Simulation summary

- SrHBr (space group P4/nmm): r2SCAN+rVV10 largest longitudinal-mode acousto-optic figure of merit 9.96 10⁻¹⁵ s³/kg, maximum Brillouin figure of merit n⁷p²/(ρv) 156 10⁻⁹ m² s/kg, pressure dependence of the mean index of refraction d⟨n⟩/dP 13.31 10⁻³ per GPa, stress-optical constant C_max 3.05 per TPa